DFT results

compound & symmetry & method & result \\
\hline
ZrNb3C4 & P-3m1 & r2SCAN & highest Γ-point phonon frequency without LO–TO splitting 693 cm^-1 \\
thallous iodate (TlIO$_{3}$) & R3m & r2SCAN+rVV10 & highest Γ-point phonon frequency without LO–TO splitting 738 cm^-1; phonon frequency ω of the strongest Raman-active mode with 120 < ω < 400 cm⁻¹ 146 cm^-1; absolute Raman efficiency of the dominant line in the 120–400 cm⁻¹ window 182.7 10⁻⁹ per cm and steradian; combined scattering efficiency of all Raman peaks from 120 to 400 cm⁻¹ (longitudinal optical phonons omitted) 346.6 10⁻⁹ per cm and steradian; Raman area ratio A$_{peak}$/A$_{total}$ (strongest peak within 120–400 cm⁻¹ over full spectrum) 5 % \\
Cs$_{2}$N$_{3}$OH & Pnma & r2SCAN & highest Γ-point phonon frequency without LO–TO splitting 3794 cm^-1; phonon frequency ω of the strongest Raman-active mode with 120 < ω < 400 cm⁻¹ 156 cm^-1; absolute Raman efficiency of the dominant line in the 120–400 cm⁻¹ window 131.7 10⁻⁹ per cm and steradian; combined scattering efficiency of all Raman peaks from 120 to 400 cm⁻¹ (longitudinal optical phonons omitted) 384.0 10⁻⁹ per cm and steradian; Raman area ratio A$_{peak}$/A$_{total}$ (strongest peak within 120–400 cm⁻¹ over full spectrum) 19 % \\
ScGeS$_{3}$ & R$\bar{3}$ & LDA & highest Γ-point phonon frequency without LO–TO splitting 375 cm^-1 \\